Calculated properties

| crystal | space group | theory | electronic heat capacity coefficient γ [mJ/(mol K²)] |
|---|---|---|---|
| VIr₃ | I4/mmm | PBEsol+DMFT | 7.796 |